Simulation summary

Calculations on the (010) surface of Li2CdSiO4 (Pmn21) (ending in Li2O2 over O) with DFT-r2SCAN yield a Δz of surface O (positive away from the slab center) of -0.07 angstrom and a Δz of surface Li (positive away from the slab center) of -0.16 angstrom.
Calculations on the (010) surface plane of scandium germanide Sc5Ge4 (Pnma) (Ge-terminated, with Sc beneath) with DFT-r2SCAN yield a Δz of surface Ge (positive away from the slab center) of -0.07 angstrom.
Calculations on the (10-10) surface plane of Sc-Au-Al compound ScAuAl (P-62c) (Sc-terminated, with Sc and 2 Au beneath) with DFT-r2SCAN yield a Δz of surface Sc (positive away from the slab center) of -0.16 angstrom.
Calculations on the (111) surface of Heusler Ru2TiSn (Fm-3m) (ending in half a plane of Ti over Ru) with DFT-r2SCAN yield a Δz of surface Ti (positive away from the slab center) of -0.34 angstrom.
Calculations on the (001) surface plane of barium silver germanide BaAg2Ge2 (I4/mmm) (terminated by half a layer of Ba, with Ge beneath) with DFT-r2SCAN yield a Δz of surface Ba (positive away from the slab center) of -0.25 angstrom.
With DFT-r2SCAN, we obtain for the (103) surface plane of iron aluminum silicide Fe3AlSi2 (P4/mmm) (Fe3AlSi2-terminated, with Fe3AlSi2 beneath) a Δz of surface Fe (positive away from the slab center) of -0.01 angstrom, a Δz of surface Si (positive away from the slab center) of -0.03 angstrom and a Δz of surface Al (positive away from the slab center) of 0.12 angstrom.
Calculations on the ThCr2Si2-type TbIr2Si2(103) surface (Ir-terminated, with Si beneath) with DFT-r2SCAN yield a Δz of surface Ir (positive away from the slab center) of -0.29 angstrom.
Calculations on the Mg2 Se1 Te1(001) surface (I-42d) (terminated by half a layer of Mg, with TeSe beneath) with r2SCAN+rVV10 yield a Δz of surface Mg (positive away from the slab center) of -1.74 angstrom.
Calculations on the (100) surface plane of strontium scandium selenide SrSc2Se4 (Pnma) (Sr-terminated, with Se beneath) with r2SCAN+rVV10 yield a Δz of surface Sr (positive away from the slab center) of -0.44 angstrom.
With DFT-r2SCAN, we obtain for the (100) surface plane of Y-Co-Sn compound YCoSn (Pnma) (Y-terminated, with Co beneath) a Δz of surface Y (positive away from the slab center) of -0.25 angstrom.
With DFT-r2SCAN, we obtain for the (010) surface of BiMgVO5 (P21/c) (ending in O over O) a Δz of surface O (positive away from the slab center) of -0.28 angstrom.
Calculations on the CaFe2O4-type BaGd2O4(100) surface (terminated by half a layer of Ba, with O beneath) with DFT-r2SCAN yield a Δz of surface Ba (positive away from the slab center) of -0.13 angstrom.